ThP (100) grown on Cu (111), coincidence cell 3
functional: r2SCAN+rVV10
ideal work of separation: 2.04 J/m²
shortest interatomic distance across the interface: 2.35 angstrom
contact potential difference V_CPD: -2.05 eV

bixbyite In2O3 in Ia-3, C on O's site next to Hf on In's site
functional: HSE06
remark: C_O–Hf_In(+7) may not be converged; shallow levels aren't counted
most positive stable charge state: 7 e

Al2Pt5La in No. 139
functional: optB88-vdW
ΔEf: -1.04 eV/atom

sodium manganese silicate in No. 7
functional: HSE06
theoretical smallest valence-to-conduction band separation at the same k-point: 4.05 eV

Au2MgCa in No. 12
functional: LDA
density of states within about 0.4 eV of the Fermi energy: 0.442 states/eV per atom

GaAl2Sb3 in Cc
functional: HSE06
theoretical smallest valence-to-conduction band separation at the same k-point: 1.59 eV
theoretical band gap with SOC: 1.36 eV
theoretical direct gap Eg,dir with spin-orbit coupling included: 1.36 eV

hafnium tetraiodide in No. 15, Se replacing I (SeI), 8f position, fractional coordinates 0.06, 0.12, 0.62, synthesis conditions most favouring the defect
functional: r2SCAN+rVV10 with HSE06 band edges
E_form at the VBM (q = +1): 1.36 eV
E_form at the VBM (q = 0): 1.84 eV
E_form at the VBM (q = -1): 2.66 eV

Ce2LiBr6 in No. 12
functional: r2SCAN+rVV10
mean Bader charge on lithium atoms: 0.90 e
mean Bader charge on cerium atoms: 1.77 e
mean Bader charge on bromine atoms: -0.74 e